Q: What does r²SCAN+rVV10 give for Cmcm Pd3Te2(110) on P63mc AlN(10-10) (remark: this method failed a lab check: work of separation)?
A: The W_sep is 1.55 J m⁻².

Q: What does hybrid DFT (HSE06) give for SbAsS3 in Pnma?
A: The calculated electronic band gap is 1.9 eV.
As measured, SbAsS3 (amorphous) has an optical gap of 1.87 eV (film, 298 K, indirect allowed Tauc fit, after 532 nm laser illumination, optical transmission).